With rVV10, we obtain for CaClI in P3m1 a cell volume of 99.83 Å³ and a number of formula units Z of 1.
With PBE, we obtain for PbAs2Nb2O9 in I4/mmm a cell volume of 360.9 Å³ and a number of formula units Z of 2.
With HSE06+D3(BJ), we obtain for NbSe6Ti2 in R-3 a cell volume (hexagonal axes) of 541.0 Å³ and a number of formula units Z of 3.
With r2SCAN+U, we obtain for CuF6Zr in I4/mmm a cell volume of 259.8 Å³ and a number of formula units Z of 2.
With r2SCAN, we obtain for GeKS4Y in P2_1 a cell volume of 358.3 Å³, a number of formula units Z of 2 and a volume per atom of 25.59 Å³.
With WC, we obtain for F6HfNb in Fm-3m (remark: doubtful: a missing or small moment may come from starting with too little spin, or none) a cell volume (Z = 4) of 561.1 Å³.
Calculations on Fe2O5Te in P2_1/c with r2SCAN+U yield a cell volume of 404.2 Å³ and a number of formula units Z of 4.
With TM, we obtain for V2CuCS2 in P3m1 (remark: doubtful: the cell isn't fully relaxed) a cell volume (Z = 1) of 75.27 Å³.
Calculations on GeLa2Si in Cmc2_1 with r2SCAN yield a cell volume of 421.8 Å³ and a number of formula units Z of 4.
Calculations on galena (PbS) with r2SCAN yield a cell volume (8 atoms) of 213.3 Å³ and a volume per atom of 26.66 Å³.
With r2SCAN, we obtain for ScHf2As in Cmcm a cell volume of 327.7 Å³ and a number of formula units Z of 4.
With PET-OMAD-S (machine-learned potential), we obtain for BaCd in R-3m a cell volume (hexagonal axes) of 214.7 Å³, a number of atoms in the cell of 6 and a volume per atom of 35.79 Å³.
Calculations on MoNW in P2/m with PBE yield a cell volume (Z = 2) of 72.94 Å³.
With PBE, we obtain for ThCr2Si2-type TlCo2S2 in I4/mmm a cell volume of 182.3 Å³ and a number of atoms in the cell of 10.
Calculations on AgHf3 in P4/mmm with optPBE-vdW yield a cell volume of 84.28 Å³, a number of formula units Z of 1 and a volume per atom of 21.07 Å³.
Calculations on HgMg4S2Te3 in R3m with PBEsol yield a cell volume (hexagonal axes) of 869.3 Å³ and a number of formula units Z of 3.
Calculations on In18MoO36ReRu in P3 with r2SCAN yield a cell volume of 698.8 Å³ and a number of formula units Z of 1.
Calculations on NiPu2Sb4 in P-4m2 with r2SCAN+rVV10 yield a cell volume of 172.8 Å³, a number of atoms in the cell of 7 and a volume per atom of 24.69 Å³.
Calculations on FeLa4Zn3 in P4/mmm with r2SCAN yield a cell volume (Z = 1) of 208.5 Å³.
With r2SCAN+rVV10, we obtain for CsNdCdTe3 in Cmcm a cell volume of 922.8 Å³ and a number of formula units Z of 4.
Calculations on CaGaPt2Si in P4/nmm with MACE-MPA-0 (machine-learned potential) yield a cell volume (Z = 2) of 184.2 Å³ and a volume per atom of 18.42 Å³.
Calculations on Cd2OS in I-42d with LDA yield a cell volume (16 atoms) of 311.4 Å³.
With MS2, we obtain for TaSi in Fm-3m a cell volume of 133.7 Å³ and a number of formula units Z of 4.
With SevenNet-0 (machine-learned potential), we obtain for GdFeO3-type O3TiY a cell volume of 235.2 Å³, a number of formula units Z of 4 and a volume per atom of 11.76 Å³.
With r2SCAN, we obtain for BaCuGaLaO5 in Cc a cell volume of 520.6 Å³, a number of atoms in the cell of 36 and a volume per atom of 14.46 Å³.
Calculations on Hf5TiMo2N8 in P2/m with PBEsol yield a cell volume of 171.9 Å³ and a number of atoms in the cell of 16.
Calculations on Al5P3Sb2 in R3m with PBEsol yield a cell volume (hexagonal axes) of 710.1 Å³ and a number of formula units Z of 3.
With r2SCAN, we obtain for InMg2Ti3 in Amm2 a cell volume of 231.0 Å³ and a number of formula units Z of 2.
Calculations on AsGa5N4 in R3m with PBEsol yield a cell volume (hexagonal axes, Z = 3) of 396.5 Å³.
With PBE+D3, we obtain for Al2B2N3P in Pmm2 a cell volume of 108.7 Å³ and a number of atoms in the cell of 8.
Calculations on Y3Zr2N4 in P-3m1 with r2SCAN+rVV10 yield a cell volume (9 atoms) of 135.9 Å³.
Calculations on AgF2H in P6_3/mmc with MACE-MPA-0 (machine-learned potential) yield a cell volume (Z = 2) of 121.4 Å³ and a volume per atom of 15.18 Å³.